{"compound": "Nd3Cu3Sb4", "space_group": "R-3m, No. 166", "method": "r2SCAN+rVV10", "volume of the unit cell (hexagonal axes, Z = 3) [Å³]": 731.7, "volume per atom [Å³]": 24.39}
{"compound": "ScAu2", "space_group": "I4/mmm, No. 139", "method": "r²SCAN", "volume of the unit cell (6 atoms) [Å³]": 109.8}
{"compound": "RuO2", "space_group": "P42/mnm", "method": "SevenNet-l3i5 (machine-learned potential)", "volume of the unit cell [Å³]": 64.81, "number of atoms in the cell": 6}
{"compound": "proustite Ag3AsS3", "method": "PBEsol", "volume of the unit cell (hexagonal axes, Z = 6) [Å³]": 859.2}